DFT results

## As2 Ga1 Ni7 Sb2 (space group I4/mmm, #139)
DFT-r2SCAN results
V_zz(Ga): -0.81 ×10²¹ V/m²
EFG asymmetry parameter η at the Ga site: 0.00
magnitude of e²qQ/h at the Ga site: 3.34 MHz
highest-frequency Ga NQR line: 1.67 MHz
V_zz(Sb): 3.84 ×10²¹ V/m²
EFG asymmetry parameter η at the Sb site: 0.00

## BaRuSnP (space group P4/nmm)
r²SCAN+rVV10 results
V_zz(Ba): -13.0 ×10²¹ V/m²
EFG asymmetry parameter η at the Ba site: 0.00
magnitude of e²qQ/h at the Ba site: 74.3 MHz
highest-frequency Ba NQR line: 37.1 MHz
V_zz(Ru): 3.97 ×10²¹ V/m²
EFG asymmetry parameter η at the Ru site: 0.00

## TlTiSbO6 (space group P312)
DFT-r2SCAN results
V_zz(Tl): -0.33 ×10²¹ V/m²
EFG asymmetry parameter η at the Tl site: 0.00
V_zz(Ti): 2.30 ×10²¹ V/m²
EFG asymmetry parameter η at the Ti site: 0.00
magnitude of e²qQ/h at the Ti site: 13.8 MHz
highest-frequency Ti NQR line: 2.95 MHz

## 2-MnP4 (space group P-1)
DFT-r2SCAN results
V_zz(Mn): -6.61 ×10²¹ V/m²
EFG asymmetry parameter η at the Mn site: 0.56
magnitude of e²qQ/h at the Mn site: 52.8 MHz
highest-frequency Mn NQR line: 15.0 MHz